Pb₂SeTe (P3m1) | DFT-r2SCAN | unit cell volume: 161.0 Å³ | number of formula units Z: 1
Li₅MgIn₂ (R3̄m) | DFT-r2SCAN | unit cell volume (hexagonal axes): 443.0 Å³ | number of formula units Z: 3 | volume per atom: 18.46 Å³
PtIn₄ (Im3̄m) | DFT (LDA) | unit cell volume (10 atoms): 241.4 Å³
hexagonal ReB2 (P63/mmc) | DFT-r2SCAN | unit cell volume (6 atoms): 54.67 Å³ | volume per atom: 9.112 Å³